monoclinic CuMgMo₂N₃ [#10]; r²SCAN; heat of formation -0.70 eV atom⁻¹
orthorhombic HfPt₅ [#65]; PBEsol+SOC; electronic density of states near the Fermi level (within about 0.2 eV) 0.706 states/eV per atom
amorphous Si₀.₈₈B₀.₁₂O₁.₉₄; r2SCAN+rVV10 (remark: a learned potential made the glass; the cells have voids); longitudinal sound velocity v_l 5.65 km/s; shear wave speed 3.37 km/s
monoclinic Ba₂CPNBr₂ [#8]; r²SCAN; average volume per atom 30.7 Å³ per atom
WTe2 on PtTe2; r2SCAN+rVV10 with HSE06 band edges (remark: this method failed a lab check: barrier for holes); valence band step from WTe₂ to PtTe₂ 0.266 eV
tetragonal LaCuSb₂ [#129]; PET-MAD-S 1.6 (machine-learned potential); min. optical phonon freq. at Γ (imag. as negative) 35.76 1/cm
tetragonal NaAg₄Cl₅ [#139], (100) slab, slab thickness = 3.9 Å; PET-MAD-S 1.6+D3(BJ) (machine-learned potential); E_surf 0.45 J/m2
monoclinic LiTiSi₂O₆ [#15]; r2SCAN+U; Si–O nearest-neighbor distance 1.60 Å; Ti–O nearest-neighbor distance 1.97 Å; Li–O nearest-neighbor distance 2.02 Å
monoclinic Ir(HF₂)F₄ [#12]; r2SCAN+rVV10; hole effective mass at 3° from [101] 30 m_e; hole effective mass along b 31 m_e
AgAuF₄ (100) covered by LiF (100); r2SCAN+rVV10 with HSE06 band edges; valence band step from AgAuF₄ to LiF -1.94 eV; conduction band step from AgAuF₄ to LiF 7.61 eV
HfZrTiAg [P4mm]; r²SCAN; Hf 5d partial density of states at the Fermi level per eV per Hf atom 0.74; Zr 4d partial density of states at the Fermi level per eV per Zr atom 0.99; Ti 3d partial density of states at the Fermi level per eV per Ti atom 0.55; Ag 4d partial density of states at the Fermi level per eV per Ag atom 0.035
monoclinic Ga₂Se₃, n-type conduction; HSE06 + SOC; largest ratio of power factor to scattering time at 300 K 6.2 ×10¹⁰ W/(m K² s); largest ratio of power factor to scattering time at 600 K 19 ×10¹⁰ W/(m K² s); largest ratio of power factor to scattering time at 900 K 35 ×10¹⁰ W/(m K² s)
cubic Ru₂TaIn [#225]; r2SCAN+rVV10; calculated bandgap 0.00 eV
orthorhombic KCuPO₄ [#64], T = 300 K; r²SCAN; 50% quantile of the κ_L-weighted phonon frequency distribution for a 100 nm grain size 58 1/cm; 90% quantile of the κ_L-weighted phonon frequency distribution for a 100 nm grain size 268 1/cm
hexagonal YMgGa [#189], n-type conduction; r2SCAN + SOC (remark: The undoped crystal's own electrons and holes change the coefficient by 10 μV/K or more up to 10²¹ per cm³ at 300 K, up to 10²¹ at 600 K and up to 10²¹ at 900 K, and the second set's often at heavier doping and lower temperature too. Those values hang on the overlap, and on giving electrons and holes the same relaxation time. r2SCAN can close a real gap. HSE06 gives these bands no gap); thermoelectric power at 300 K and a carrier density of 1e+18 cm⁻³ -16 μV/K; thermoelectric power at 300 K and a carrier density of 1e+19 cm⁻³ -16 μV/K; thermoelectric power at 300 K and a carrier density of 1e+20 cm⁻³ -18 μV/K; thermoelectric power at 300 K and a carrier density of 1e+21 cm⁻³ -31 μV/K
tetragonal Co₂RhIr [#119]; r²SCAN; magnetization M 1.06 μ_B/atom
rhombohedral SmBr₂F [#160]; r2SCAN+rVV10 (remark: 4f levels left out); energy above the convex hull 0.0 meV atom⁻¹; mass density 5.51 g/cm³
Ga2AlP3 [I-4m2], at 1.5 GPa; PET-OMat-S+D3(BJ) (machine-learned potential); average volume per atom 19.9 Å³ per atom
hexagonal Ti₄AuZnC₂ [#187]; r²SCAN; mass density 7.210 g/cm³; average nearest-neighbor distance 2.296 Å; unit-cell edge length a 3.053 Å; length of lattice vector c 13.64 Å; average distance from the Zn site to its 12 nearest neighbors 2.954 Å
monoclinic Rb₆Au₂Br₃Cl [#12]; r2SCAN+rVV10; electron effective mass m* 0.76 m_e
orthorhombic ErNiGe₂ [#63]; r²SCAN; maximum ρλ over the transport axes 23.3 ×10⁻¹⁶ Ω m²
Zn16Al13 [I-43m]; r²SCAN; Zn–Al nearest-neighbor distance 2.63 Å
tetragonal Hf₂TiNbN [#123]; r²SCAN; N 2p PDOS per atom integrated over occupied states 4.1; occupied N 2p band centre relative to E_F -5.09 eV
Tl3(SeH)4 [P-1]; r2SCAN+rVV10; Fermi-level density of states g(E_F) in the presence of SOC 0.15 per eV per atom